PET-OMat-S (machine-learned potential) predicts that VNbO4 (I-4m2) has a volume of the unit cell (Z = 2) of 155.0 Å³.
HSE gives Y2GaC (R-3m) a volume of the unit cell (hexagonal axes) of 257.5 Å³, a number of formula units Z of 3 and a volume per atom of 21.46 Å³.
PBE+D3(BJ) predicts that HfSSe (#186) has a volume of the unit cell (6 atoms) of 136.4 Å³.
BLYP gives LaRu2SiAs (I4mm) a volume of the unit cell (Z = 2) of 196.7 Å³.
PET-OMat-S (machine-learned potential) predicts that Cu3Au-type PtNi3 has a volume of the unit cell (Z = 1) of 48.44 Å³.
optB88-vdW gives HfGaAl2 (P4/mmm) a volume of the unit cell of 68.85 Å³ and a number of formula units Z of 1.
r²SCAN predicts that GdInO3 (P63cm) has a volume of the unit cell (Z = 6) of 432.0 Å³.
MACE-MPA-0 (machine-learned potential) gives MnNi2P (Fm-3m) a volume of the unit cell of 187.8 Å³, a number of atoms in the cell of 16 and a volume per atom of 11.74 Å³.
HSE gives Mn6N (#162) a volume of the unit cell of 66.44 Å³ and a number of formula units Z of 1.
r2SCAN+rVV10 predicts that Zn2GaAl (R-3m) has a volume of the unit cell (hexagonal axes) of 369.6 Å³ and a number of formula units Z of 6.
HSE12 gives Ag3O (#162) a volume of the unit cell of 124.2 Å³ and a number of formula units Z of 2.
MACE-MPA-0 (machine-learned potential) gives Ru3Ga (#139) a volume of the unit cell (Z = 2) of 111.9 Å³ and a volume per atom of 13.98 Å³.